Simulation summary

- Rb2LaReN4 (No. 82): PET-OMat-S (machine-learned potential) (remark: doubtful: it relaxed to a cell whose proportions differ from the given one's by over 8%) unit cell volume 361.4 Å³, number of atoms in the cell 16, volume per atom 22.59 Å³
- Pd5Ga6 (Immm): r²SCAN volume of the unit cell (22 atoms) 336.4 Å³, volume per atom 15.29 Å³
- CsInS2 (No. 140): GGA-PBEsol unit cell volume (Z = 4) 465.6 Å³
- NbV7C8 (No. 156): DFT-LDA unit cell volume (16 atoms) 154.6 Å³, volume per atom 9.664 Å³
- Li6Al2Sn (No. 164): r²SCAN conventional cell volume (9 atoms) 152.5 Å³
- NaZnO (No. 12): r²SCAN volume of the unit cell (Z = 4) 210.1 Å³
- MgPtZn (No. 187): r²SCAN unit cell volume (3 atoms) 47.37 Å³
- La3Nb4C7 (No. 71): r²SCAN unit cell volume (28 atoms) 437.1 Å³
- MoIr2Co (No. 40): GGA-PBEsol unit cell volume 213.3 Å³, number of formula units Z 4, volume per atom 13.33 Å³
- WMo3S8 (No. 25): r2SCAN+rVV10 cell volume (12 atoms) 217.1 Å³
- SiGe (I-4m2): GGA-PBE unit cell volume (4 atoms) 69.16 Å³
- Hg3As2Cl2 (No. 2): r2SCAN+D3(BJ)-ATM+SOC unit cell volume (Z = 1) 201.5 Å³
- PbSnCdSe3 (No. 107): BEEF-vdW unit-cell volume 340.7 Å³, number of atoms in the cell 12
- Hf2SSe2Te (No. 156): PBE+D3(BJ) conventional cell volume 147.2 Å³, number of formula units Z 1, volume per atom 24.53 Å³
- WRu2 (No. 141): r²SCAN unit cell volume (24 atoms) 343.9 Å³
- Tl2Sc2USe6 (No. 12): r2SCAN+rVV10 cell volume (Z = 2) 633.8 Å³
- Cs3K2Ni3F11 (P4mm): r2SCAN+U volume of the unit cell (Z = 1) 309.1 Å³
- Ho2AlGe2 (No. 71): r²SCAN cell volume V 208.8 Å³, number of formula units Z 2, volume per atom 20.88 Å³
- Rb2FeZn4Sb4 (No. 63): GGA-PBE unit cell volume (44 atoms) 1178 Å³, volume per atom 26.77 Å³
- Fe5AgF12 (Cmmm): PBE+U volume of the conventional unit cell (36 atoms) 477.7 Å³
- hcp Hf (P63/mmc): r²SCAN unit-cell volume (2 atoms) 44.70 Å³
- ZrTiV4 (F-43m): mBEEF cell volume V 369.8 Å³, number of formula units Z 4, volume per atom 15.41 Å³
- PbTiO4 (No. 13): r2SCAN+rVV10 conventional cell volume 140.9 Å³, number of formula units Z 2, volume per atom 11.74 Å³
- Zr2RuRh (No. 225): PET-OMAD-S (machine-learned potential) unit cell volume 272.6 Å³, number of formula units Z 4, volume per atom 17.04 Å³
- Sr3PtIn3 (No. 12): r²SCAN unit cell volume 869.1 Å³, number of atoms in the cell 28
- TaNbSb2 (No. 44): PET-MAD-S 1.6 (machine-learned potential) cell volume V 171.1 Å³, number of formula units Z 2
- ScOF (scandium oxide fluoride) (No. 59): vdW-DF-cx cell volume V 70.13 Å³, number of atoms in the cell 6, volume per atom 11.69 Å³
- Ga3Al5As8 (No. 1): GFN1-xTB (tight binding) unit-cell volume 360.4 Å³, number of formula units Z 1
- NiGa2Se4 (No. 121): HSE unit cell volume 341.1 Å³, number of formula units Z 2, volume per atom 24.37 Å³
- fcc copper: GGA-PBE conventional cell volume (4 atoms) 47.75 Å³
- CdHgS2 (No. 156): GGA-PBEsol cell volume 100.8 Å³, number of formula units Z 1
- CaAgSb (No. 62): GGA-PBE cell volume 304.0 Å³, number of formula units Z 4